trigonal Ba3MnTa2O9 (space group P-3m1, No. 164); r2SCAN+U; calculated min. direct gap: 2.70 eV; calculated E_g (with SOC): 2.52 eV
orthorhombic Cd2InAsS2 (space group Cmc2_1, No. 36); HSE; calculated min. direct gap: 1.51 eV; calculated E_g (with SOC): 1.45 eV; volumetric mass density: 4.99 g/cc; energy relative to competing phases: 35 meV/atom
cubic KUS3 (space group Pm-3m, No. 221); r2SCAN+rVV10; calculated min. direct gap: 1.02 eV
monoclinic Rb2LaCeTe4 (space group P2/m, No. 10); HSE; calculated min. direct gap: 2.25 eV
trigonal TlBaLaBr6 (space group P-31c, No. 163); r2SCAN+rVV10; calculated min. direct gap: 3.82 eV; calculated E_g (with SOC): 3.69 eV
monoclinic Ca2CrMoO6 (space group P2_1/c, No. 14); HSE; calculated min. direct gap: 1.60 eV
monoclinic GaCl3 (space group C2/m, No. 12); r²SCAN; calculated min. direct gap: 4.84 eV
orthorhombic Li2SiS3 (space group Cmc2_1, No. 36); HSE; calculated min. direct gap: 4.36 eV